r²SCAN predicts that GeNb₂O₆ in No. 160 has an average Bader charge of Ge of 1.39 e, an average Bader charge of Nb of 2.87 e and an average Bader charge of O of -1.19 e.
DD-RSH-CAM gives a Cu-site vacancy (V_Cu) in Al₂CuAgS₄ in No. 121 an acceptor ionization energy (0/-) of 0.25 eV and a charge-state transition level (0/-) under the CBM of 3.04 eV.
r²SCAN+rVV10 gives K2AuVS4 in Fddd a zz component of the K electric-field-gradient tensor in its principal axis system of -1.54 ×10²¹ V/m², a quadrupole asymmetry parameter for potassium of 0.84, a modulus of the potassium nuclear quadrupole coupling e²Qq/h of 2.24 MHz, a position of the highest-frequency peak in the potassium NQR spectrum of 1.25 MHz and a zz component of the V electric-field-gradient tensor in its principal axis system of 0.195 ×10²¹ V/m².
r²SCAN+D3(BJ) predicts that PtVS₂Te₂ in No. 10 has a formation energy of -0.56 eV atom⁻¹.
r²SCAN gives the (111) surface plane of HfSc₃Si₈ in No. 25 a surface energy γ of 1.43 J m⁻².
r²SCAN predicts that Hg₅SrP₄ in No. 164 has an electronic density of states near the Fermi level (within about 0.2 eV) of 0.235 states/eV per atom.
r²SCAN+rVV10 predicts that Fd-3m Ge(100) with a R-3m CuAlO₂(01-12) overlayer has a work of separation W_sep of 0.934 J m⁻², a minimum distance across the interface d_min of 2.06 angstrom and an interface dipole (ID) of -0.463 eV.
r²SCAN+U+rVV10 shifted to the HSE06 gap gives CeFe2Br8 in C2/m a computed excess of the optical onset over the energy gap of 0.03 eV, a threshold energy for direct absorption of 10 per micrometer of 0.79 eV, a direct optical absorption coefficient α at λ = 589 nm of 5.4 per μm and an ideal PCE at 0.5 μm absorber thickness (direct transitions only) of 15.0 %.
r²SCAN gives In₃GdO₆ in No. 14 (remark: the magnetic order is undecided) a highest magnetic moment on any atom of 6.87 μ_B, a magnetic polarization J of 0.00 T and a ferromagnetic stabilization energy relative to the lowest competing magnetic order of 0.0 meV per magnetic atom.
r²SCAN predicts that Pd₃Gd in No. 221 has a Bader volume averaged over Gd sites of 15.0 Å^3 and a Bader volume averaged over Pd sites of 18.2 Å^3.
r²SCAN gives Ag2Zn3 in Immm an unscreened free-electron (Drude) plasma energy of 8.95 eV, a lowest bare plasma energy over all polarisations of 8.07 eV, a lowest volume plasmon energy Ep of 9.08 eV, a quasi-static Q_LSPR (−ε1/ε2) at 633 nm of 1.7, an absorptance averaged over the solar spectrum in the opaque limit of 15 % and a daylight transmission at 10 nm thickness of 25 %.
r²SCAN gives Al₃Ga₈Y₃ in No. 71 an unscreened free-electron (Drude) plasma energy of 4.31 eV, a lowest bare plasma energy over all polarisations of 3.61 eV, a lowest volume plasmon energy Ep of 14.42 eV, a quasi-static Q_LSPR (−ε1/ε2) at 633 nm of 0.33, an absorptance averaged over the solar spectrum in the opaque limit of 31 % and a daylight transmission at 10 nm thickness of 14 %.
r²SCAN+rVV10 gives C10H11N3O3 in Cc an effective hole mass parallel to b of 1.0 m_e and a mh* along a of 5.0 m_e.
r²SCAN gives Nb₅Se₂S₂ in No. 12 a bulk modulus B of 130 GPa.
r²SCAN+rVV10 gives a neutral O-site vacancy (V_O) in anti-Ruddlesden–Popper Ba₄As₂O (O-rich regime) a ΔEf of 6.02 eV.
PET-OMat-S (machine-learned potential) predicts that GaIn₂Ag₃Pd₃Pt₃ in No. 35 has a wavenumber of the lowest-lying optical phonon at the Brillouin zone centre (negative if imaginary) of 67.41 cm^-1.